Calculated properties

nickel niobium oxide (NiNbO4) in C2/m by r2SCAN+U => log moment slope with log volume 2.29
Fe2Pd8Au in C2/m by r2SCAN meta-GGA => log moment slope with log volume 0.10, hydrostatic bulk modulus 175 GPa
Ba-Sr-Zn compound BaSr4Zn in P4/mmm by r2SCAN meta-GGA => log moment slope with log volume -0.07, hydrostatic bulk modulus 14.2 GPa
Ti2Cu3 in P4/nmm by r2SCAN meta-GGA => log moment slope with log volume 1.40, hydrostatic bulk modulus 150 GPa
iron germanide (Fe3Ge) in Fm-3m by r2SCAN meta-GGA => log moment slope with log volume 1.00, hydrostatic bulk modulus 155 GPa
manganese cobalt indium carbide (Mn2CoInC) in P4/mmm by r2SCAN meta-GGA => log moment slope with log volume 0.68, hydrostatic bulk modulus 147 GPa
manganese indium zirconium selenide (MnInZrSe3) in Cmcm by r2SCAN meta-GGA => log moment slope with log volume 0.11, hydrostatic bulk modulus 28.9 GPa
Mg-Ni-Cu compound Mg5Ni4Cu in P4/mmm by r2SCAN meta-GGA => log moment slope with log volume 6.44, hydrostatic bulk modulus 91.4 GPa
Sc-Co-Ru-Al compound ScCoRuAl in F-43m by r2SCAN meta-GGA => log moment slope with log volume 6.91, hydrostatic bulk modulus 131 GPa
Ge2Mn3SiZr3 in P-62m by r2SCAN meta-GGA => log moment slope with log volume 1.02, hydrostatic bulk modulus 123 GPa
FeCo4 in I4/m by r2SCAN meta-GGA => log moment slope with log volume 0.43, hydrostatic bulk modulus 201 GPa
Fe-Co-Ga compound Fe7Co4Ga in P-1 by r2SCAN meta-GGA => log moment slope with log volume 0.48, hydrostatic bulk modulus 182 GPa